| crystal | symmetry | method | result | experiment |
|---|---|---|---|---|
| WOF4 | I4 | r2SCAN+rVV10 | ΔE_hull 0.0 meV/atom; atomisation energy per atom 5.28 eV per atom; density ρ 5.80 g/cm3; ΔHf (incl. SOC) -2.804 eV per atom | WOF4 (C2/m): formation enthalpy -333.3 kcal/mol (298 K); WOF4 (monoclinic, C2/m): density 5.07 g/cm³ |
| Ge3N4 | I-43d | DFT (r2SCAN) | ΔE_hull 58 meV/atom; atomisation energy per atom 4.50 eV per atom; density ρ 5.77 g/cm3 | Ge3N4 (phase not stated): density 5.25 g/cm³ (300 K) |
| Eu2Mo4O15 | P-1 | DFT (r2SCAN) | ΔE_hull 2 meV/atom; atomisation energy per atom 5.74 eV per atom; density ρ 4.77 g/cm3 | - |
| LiCo(CO₃)₂ | R-3 | r2SCAN+U | ΔE_hull 4 meV/atom; density ρ 3.62 g/cm3 | - |
| La₄Al₆O₁₅ | C2/c | DFT (r2SCAN) | ΔE_hull 113 meV/atom; atomisation energy per atom 6.64 eV per atom; density ρ 4.71 g/cm3 | - |
| LaICl2 | P21/m | r2SCAN+rVV10 | ΔE_hull 0.0 meV/atom; atomisation energy per atom 4.59 eV per atom; density ρ 4.73 g/cm3; ΔHf (incl. SOC) -2.507 eV per atom | - |
| RbMnHfF₇ | Cmcm | r2SCAN+U | ΔE_hull 0.0 meV/atom; density ρ 4.98 g/cm3; ΔHf (incl. SOC) -3.609 eV per atom | - |
| Rb₂NbSe₂S | C2/m | r2SCAN+rVV10 | ΔE_hull 34 meV/atom; atomisation energy per atom 4.15 eV per atom; density ρ 3.71 g/cm3 | - |